Simulation summary

formula & case & theory & defect emission peak energy [eV] & classical energy barrier to non-radiative capture at the defect [eV] \\
\hline
beta-gallium(III) selenide & Cu_Ga center & r2SCAN, against HSE06's band edges & 0.45 & 0.31 \\